First-principles data

Calculations on In<sub>3</sub>AlO<sub>6</sub> [R3, no. 146] with SevenNet-0 (machine-learned potential) yield a cell volume (hexagonal axes) of 360.4 Å³ and a number of atoms in the cell of 30.
Calculations on sylvite (KCl) with DFT (PBE) yield a volume of the unit cell (8 atoms) of 259.9 Å³ and a volume per atom of 32.49 Å³.
Calculations on Cs<sub>2</sub>CuMnF<sub>6</sub> [I4/mmm, no. 139] with r2SCAN+rVV10 yield a unit cell volume of 316.4 Å³, a number of formula units Z of 2 and a volume per atom of 15.82 Å³.
Calculations on ThCu<sub>2</sub>P<sub>2</sub> [P-3m1, no. 164] with DFT (r2SCAN) yield a volume of the unit cell (5 atoms) of 90.25 Å³.
Calculations on KHgO [I4/mmm, no. 139] with r2SCAN+rVV10 yield a unit cell volume (Z = 4) of 280.1 Å³ and a volume per atom of 23.34 Å³.
With r2SCAN+rVV10, we obtain for HfTiS<sub>6</sub> [Pm, no. 6] a unit-cell volume of 156.1 Å³ and a number of formula units Z of 1.
With SevenNet-l3i5 (machine-learned potential), we obtain for Pt4PbBi2Sb [Pmm2] a unit-cell volume (8 atoms) of 184.1 Å³.
Calculations on Sc<sub>3</sub>RuCoAl<sub>3</sub>Ga [P-6, no. 174] with DFT (r2SCAN) yield a volume of the unit cell (Z = 1) of 149.8 Å³.